First-principles data

Q: What does PBEsol give for GaAl2N2As in P3m1?
A: The unit cell volume is 82.47 Å³, the number of formula units Z is 1 and the volume per atom is 13.75 Å³.

Task: estimate the HSEsol result for BiRhTe in P213.
Answer: cell volume V (Z = 4) 269.6 Å³

Q: What does r²SCAN give for Li2LaTcN4 in Pmn21?
A: The cell volume is 206.7 Å³ and the number of formula units Z is 2.

Task: estimate the PBE0 result for Cd2Re2O7 in Fd-3m.
Answer: unit cell volume (88 atoms) 1064 Å³

Task: estimate the r²SCAN result for CsCuBr2I in I4/mmm.
Answer: unit-cell volume (20 atoms) 681.8 Å³

Q: What does r²SCAN give for KLiTa4Te3 in P4/mmm?
A: The unit cell volume (Z = 4) is 887.8 Å³.

Task: estimate the GFN1-xTB (tight binding) result for RePd12 in Im-3.
Answer: volume of the unit cell (Z = 2) 425.4 Å³

Q: What does r²SCAN give for Li2Hg2TeO6 in C2/m?
A: The unit cell volume (Z = 2) is 291.9 Å³ and the volume per atom is 13.27 Å³.

Task: estimate the r2SCAN+rVV10 result for δ3-molybdenum mononitride.
Answer: cell volume 159.7 Å³ and number of formula units Z 8

Task: estimate the r²SCAN result for Mg2VN3 in Cmc2_1.
Answer: volume of the conventional unit cell 287.8 Å³ and number of atoms in the cell 24

Task: estimate the PBEsol result for Mg4Se3S in P-43m.
Answer: volume of the unit cell 201.6 Å³ and number of formula units Z 1

Q: What does MS-PBEl give for RhZr2 in I4/mcm?
A: The conventional cell volume is 239.2 Å³, the number of formula units Z is 4 and the volume per atom is 19.93 Å³.

Task: estimate the PBEsol result for InAl7N8 in P4/mmm.
Answer: unit cell volume 143.3 Å³ and number of atoms in the cell 16

Q: What does MACE-MPA-0 (machine-learned potential) give for Ta2W6NbCr in Amm2?
A: The volume of the unit cell is 325.1 Å³ and the number of formula units Z is 2.

Task: estimate the HSE06 result for Zr4NbC4 in I4/m.
Answer: cell volume 250.3 Å³, number of formula units Z 2 and volume per atom 13.91 Å³

Task: estimate the r²SCAN result for ScOsSi in P-62m.
Answer: unit cell volume (Z = 3) 137.7 Å³